Simulation summary

crystal  space group  method  states at the Fermi level [per eV per atom]
Cr4Mn2Zn3N3  C2/c  r2SCAN  0.29
Ho₆Cu₁₆Al₇  Fm3̄m  r2SCAN  0.46
MoCrC  P21/c  r2SCAN  0.64
Al₆C₃N₂  R3̄m  r2SCAN  0.050